Simulation summary

PdCu2In in P4/mmm, no. 123
functional: vdW-DF3-opt1
volume: 14.4 Å³ per atom

C18H15AlCl3P in P-1, no. 2
functional: r2SCAN+rVV10
electron effective mass: 9.40 electron masses